DFT results

Task: estimate the r2SCAN+U result for BaDy2NiO5 [Pnma].
Answer: density 8.15 g/cm³ and energy above competing phases -4 meV/atom

Q: What does DFT (r2SCAN) give for RbAs [P212121]?
A: The density is 3.81 g/cm³, the energy above competing phases is -18 meV/atom and the cohesive energy is 2.38 eV/atom.

Q: What does DFT (r2SCAN) give for divanadium phosphide (V2P) [Pnma]?
A: The density is 5.86 g/cm³, the energy above competing phases is -9 meV/atom, the cohesive energy is 5.10 eV/atom and the states at Fermi level is 0.65 per eV per atom.

Q: What does DFT (r2SCAN) give for Cu2Ni2Sr2SiGe [P3m1] (1/1 superlattice)?
A: The density is 5.597 g/cm³, the mean distance to the nearest neighbour is 2.539 Å, the lattice constant a is 4.103 Å, the lattice constant c is 10.59 Å, the mean distance from Si to its 6 nearest neighbours is 2.398 Å and the mean distance from Ge to its 6 nearest neighbours is 2.406 Å.